Simulation summary

We ran DFT (PBEsol) on ordered LaCuAl2.5Ga0.5 in Amm2, orthorhombic and found that its unit cell volume (20 atoms) is 380.6 Å³.
When LiAg2Bi in Fm-3m, cubic is calculated with DFT (PBEsol), the unit cell volume is 315.0 Å³ and the number of atoms in the cell is 16.
We ran r2SCAN meta-GGA on scheelite TmVO4 and found that its unit cell volume (Z = 4) is 271.9 Å³.
We ran DFT (PBEsol) on D022 TiAl3 and found that its unit cell volume (Z = 2) is 124.6 Å³.
When Hf3Ni8Zn5 in Pm-3m, cubic is calculated with DFT (PBEsol), the unit cell volume (16 atoms) is 207.2 Å³.
We ran DFT (PBEsol) on WTiCN in P2/m and found that its unit cell volume (8 atoms) is 78.07 Å³.
When NiAl15Sb12As4 in R3m, rhombohedral is calculated with r²SCAN+rVV10, the unit cell volume (hexagonal axes) is 2605 Å³ and the number of atoms in the cell is 96.
We ran r2SCAN meta-GGA on RhPtCuAl in Pmmm, orthorhombic and found that its unit cell volume is 53.24 Å³ and its number of atoms in the cell is 4.
When LiBaAs in P-6m2, hexagonal is calculated with SevenNet-l3i5 (machine-learned potential), the unit cell volume is 83.23 Å³, the number of atoms in the cell is 3 and the volume per atom is 27.74 Å³.
When Hf2P3I3 in Pm, monoclinic is calculated with PBE+D3(BJ), the unit cell volume is 201.5 Å³ and the number of formula units Z is 1.
We ran DFT (PBE) on TiPd2Mg in P4/mmm, tetragonal and found that its unit cell volume is 65.33 Å³, its number of atoms in the cell is 4 and its volume per atom is 16.33 Å³.
We ran PET-OMat-S (machine-learned potential) on ordered AlP0.2Sb0.8 in R3m, rhombohedral and found that its unit cell volume (hexagonal axes) is 847.0 Å³ and its number of atoms in the cell is 30.
We ran rev-vdW-DF2 on Re3WTe2S2Se4 in Pm, monoclinic and found that its unit cell volume is 254.5 Å³ and its number of atoms in the cell is 12.
When cubic perovskite CsCaF3 in Pm-3m is calculated with DFT (PBEsol), the unit cell volume is 90.91 Å³ and the number of formula units Z is 1.
We ran DFT (PBEsol) on ReSTe in F-43m and found that its unit cell volume is 1008 Å³ and its number of atoms in the cell is 48.
We ran r2SCAN meta-GGA on Pd5Cu2Au in Immm, orthorhombic and found that its unit cell volume is 233.1 Å³ and its number of atoms in the cell is 16.
When TiNbV2Pd12 in I4/mmm, tetragonal is calculated with MACE-MPA-0 (machine-learned potential), the unit cell volume is 486.3 Å³ and the number of formula units Z is 2.
When BaAu2SiSe4 in I222, orthorhombic is calculated with HSE06 hybrid DFT, the unit cell volume (16 atoms) is 450.9 Å³.
We ran HSE06 hybrid DFT on Pb2Ge2PAs3 in C2, monoclinic and found that its unit cell volume is 411.2 Å³, its number of formula units Z is 2 and its volume per atom is 25.70 Å³.
We ran TPSS on LiYTe2 in P4/mmm, tetragonal and found that its unit cell volume (4 atoms) is 113.5 Å³.
When YHTe in P-6m2, hexagonal is calculated with r2SCAN meta-GGA, the unit cell volume is 58.86 Å³ and the number of formula units Z is 1.
We ran DFT-LDA on W2SiGe in Cmmm, orthorhombic and found that its unit cell volume is 117.1 Å³, its number of formula units Z is 2 and its volume per atom is 14.64 Å³.
When ZrV2H4 in I4_1/a, tetragonal is calculated with MACE-MPA-0 (machine-learned potential), the unit cell volume is 237.1 Å³ and the number of atoms in the cell is 28.
When MgZnSeTe in R3m, rhombohedral is calculated with HSE06 hybrid DFT, the unit cell volume (hexagonal axes) is 335.3 Å³ and the number of formula units Z is 3.